With BLYP, we obtain for neutral V<sub>In</sub> in ordered In<sub>0.25</sub>Al<sub>0.75</sub>P<sub>0.75</sub>As<sub>0.25</sub> [#160] (32-atom cell) (remark: doubtful: the moment doesn't fit the electron count, so bands are partly filled on this k-mesh) a total spin moment m<sub>s</sub> of the cell of 0.778 Bohr magnetons and a maximum local spin moment of 0.615 Bohr magnetons. Calculations on Ba3PtAg [Cmmm] with r2SCAN meta-GGA yield a R(450 nm) of 25 %, a R(550 nm) of 33 %, a R(633 nm) of 49 % and a R(650 nm) of 50 %. With r2SCAN meta-GGA, we obtain for Zn<sub>3</sub>Ni<sub>2</sub>Al<sub>3</sub>S<sub>8</sub> [#81] (remark: the magnetic order is undecided) a maximum on-site magnetic moment of 0.49 Bohr magnetons, a J<sub>s</sub> of 0.04 T, a spin polarization ratio at the Fermi energy (absolute value) of 100 % and an energy by which FM order is favored over the best competing order of 1 meV per magnetic atom. Calculations on p-type conduction in ordered Sr<sub>3.5</sub>Ca<sub>0.5</sub>PdO<sub>6</sub> [#155] with HSE06 + spin-orbit coupling yield a S (600 K, doping 1e+18 cm⁻³) of 710 uV/K, a S (600 K, doping 1e+19 cm⁻³) of 512 uV/K, a S (600 K, doping 1e+20 cm⁻³) of 318 uV/K and a S (600 K, doping 1e+21 cm⁻³) of 151 uV/K. Calculations on AlB<sub>2</sub>N<sub>3</sub> [#119] with r2SCAN meta-GGA yield a minimum optical phonon frequency ω<sub>min</sub> at the Γ point (imaginary modes negative) of 347.3 cm⁻¹, a lattice thermal conductivity (κ<sub>xx</sub> + κ<sub>yy</sub> + κ<sub>zz</sub>)/3 at 300 K of 180.7 W/m·K, a κ<sub>L</sub> (⊥ c, 300 K) of 209.1 W/m·K and a κ<sub>l</sub>,avg (300 K, no isotope scattering) of 194.3 W/m·K. With HSE06 hybrid DFT, we obtain for CdHgSe2 [Cm] a calculated band gap of 0.60 eV. With r2SCAN+D3(BJ)-ATM, we obtain for Ca<sub>2</sub>ZnAl [#63] a near-Fermi-level density of states (DOS, window half-width ≈ 0.2 eV) of 0.614 states/eV per atom. Calculations on AgVS<sub>2</sub> [#194] with r2SCAN meta-GGA yield an average volume per atom of 17.4 Å^3/atom.